Computed values

Calculations on orthorhombic Al2Be7P2S4Cl6 in C222 with r²SCAN+rVV10 yield a magnetic moment of 0.00 μB per formula unit.